compound; symmetry; method; remark; result
Rh₄Cu₆NiRu; P1̄; PET-OMat-S (machine-learned potential); -; cell volume V (Z = 1) 153.7 Å³
PbHg₂ZnS₄; I4̄2m; optB88-vdW; -; "cell volume V 419.4 Å³; number of atoms in the cell 16"
hexagonal close-packed titanium; -; DFT-PBEsol; -; cell volume V (2 atoms) 33.46 Å³
HfZrNi₂Al₂; P6̄2m; DFT-PBEsol; -; "cell volume V 277.9 Å³; number of formula units Z 3; volume per atom 15.44 Å³"
GeSiCSn; Cm; DFT-PBE; -; "cell volume V 300.3 Å³; number of atoms in the cell 16"
InGeSe; R3̄m; r²SCAN+rVV10; -; cell volume V (hexagonal axes, Z = 6) 490.0 Å³
Hf₃Ta₂Si₃; P6₃/mcm; DFT-PBE; -; "cell volume V 280.6 Å³; number of formula units Z 2; volume per atom 17.54 Å³"
Li₂Mg₂PdCuSn₂; P4̄m2; DFT-r2SCAN; -; cell volume V (Z = 1) 132.8 Å³
RhZnGe; Pnma; DFT-r2SCAN; -; cell volume V (Z = 4) 177.1 Å³
zinc blende mercury(II) selenide; F4̄3m; MACE-MPA-0+D3(BJ) (machine-learned potential); -; "cell volume V 237.9 Å³; number of formula units Z 4"
In₅Ga₂P₃As₄; R3m; Hartree-Fock; -; cell volume V (hexagonal axes, Z = 3) 1120 Å³
Ta₂NbC₃; I4/mmm; PET-OMat-S (machine-learned potential); -; "cell volume V 135.6 Å³; number of atoms in the cell 12; volume per atom 11.30 Å³"
Ir₄Cu₂B₃; Amm2; DFT-r2SCAN; -; "cell volume V 202.5 Å³; number of atoms in the cell 18"
hexagonal La2O3; P-3m1; HSEsol; -; "cell volume V 79.50 Å³; number of atoms in the cell 5; volume per atom 15.90 Å³"
Mo3Zn; Pm-3n; AM05; -; "cell volume V 117.4 Å³; number of atoms in the cell 8"
HoTeH; P6̄m2; PET-OMat-S (machine-learned potential); not the ground state; "cell volume V 57.71 Å³; number of formula units Z 1"